Computed values

formula; symmetry; system; method; electronic heat capacity coefficient γ [mJ/(mol K²)]
ZrMoZn₄; F-43m, No. 216; -0.5% (111) biaxial strain; PBEsol+DMFT; 5.922